DFT results

* Fe3Ge3Sc2Zr in Pnma: DFT-r2SCAN (remark: the magnetic order is undecided) maximum magnetic moment on an individual atom 2.74 μ_B, magnetisation μ0M 0.57 T, spin polarization ratio at the Fermi energy (absolute value) 34 %, FM stabilisation energy against the most favourable competing order -1 meV per magnetic atom